r2SCAN predicts that WFeB (Pnma, #62) has an average second-order on-site IFC of W atoms of 274 N/m, an average second-order on-site IFC of Fe atoms of 254 N/m and an average second-order on-site IFC of B atoms of 183 N/m. anisotropic Eliashberg theory in r2SCAN predicts that Ti₄SiN₂ (Cmcm, #63) has a r2SCAN superconducting critical temperature from the anisotropic Eliashberg equations with any spin–orbit coupling (SOC) correction applied of 0.7 K. r2SCAN gives BaYCuSi₃ (Fmmm, #69) a ħω_p of 2.89 eV, an rms Fermi velocity ⟨v_F²⟩^(1/2) of 3.88 ×10⁵ m/s, a figure of merit ρ_0λ of 25.0 ×10⁻¹⁶ Ω m², a smallest principal plasma frequency of 2.16 eV, a highest plasma frequency ω_p in any direction of 3.54 eV and a resistivity–mean free path product along the best axis of 17.0 ×10⁻¹⁶ Ω m². r2SCAN+rVV10 gives La2NTe (Cccm) a calculated minimum direct energy gap of 0.53 eV and a calculated E_g^SOC of 0.25 eV. r2SCAN gives Pd₆PtIn₂ (Fmmm, #69) a mean Pd Bader volume of 16.2 Å3, a mean Pt Bader volume of 18.2 Å3 and a mean In Bader volume of 14.3 Å3. r2SCAN predicts that V₂CAs (P6₃/mmc, #194) has a V_zz(As) of -9.68 ×10²¹ V/m², an asymmetry parameter of the electric field gradient at As of 0.00, an As quadrupolar coupling magnitude of 72.8 MHz and a frequency of the uppermost As NQR line of 36.4 MHz. PET-OMat-S (machine-learned potential) gives Mg₂HgZn₂Te₅ (R3m, #160) a volume per atom of 33.0 Å³/atom. HSE06 predicts that TlIn₂UBr₈ (P2/m, #10) has a calculated E_g of 0.00 eV.